Calculated properties

K1 Na1 S3 Ti1 [Cmcm]; r²SCAN+rVV10; conventional cell volume: 607.9 Å³; number of atoms in the cell: 24
Al2 Mn1 Ni1 O6 [P1̄]; r²SCAN+U; cell volume V (Z = 2): 179.4 Å³
TlSe-type TlInS₂; PET-OMAD-S (machine-learned potential); volume of the unit cell: 396.4 Å³; number of formula units Z: 4
Cs2Ag2TiS4 [P42/mcm]; BLYP; unit cell volume (18 atoms): 568.6 Å³; volume per atom: 31.59 Å³
Co1 Nb1 Si2 Zr1 [C2/m]; DFT-r2SCAN; unit cell volume: 299.0 Å³; number of atoms in the cell: 20
LuScHf2Ge8 [Cm]; BEEF-vdW; unit cell volume: 451.6 Å³; number of atoms in the cell: 24
HfCl2 [P21/m]; r²SCAN+rVV10; conventional cell volume (Z = 4): 259.9 Å³
Cd1 Cs1 In1 Te3 [C2/c]; PBE+D3; conventional cell volume (Z = 16): 3850 Å³